Simulation summary

formula, symmetry, functional, a-axis lattice constant [Å], lattice constant b [Å], cell length c [Å], mass density [g cm⁻³], nearest-neighbor distance averaged over all atoms [Å], distance from molybdenum to the closest atom in its first coordination shell [Å]
MoW2N6, C222, DFT (r2SCAN), 5.807, 10.04, 6.384, 4.888, 1.839, 1.835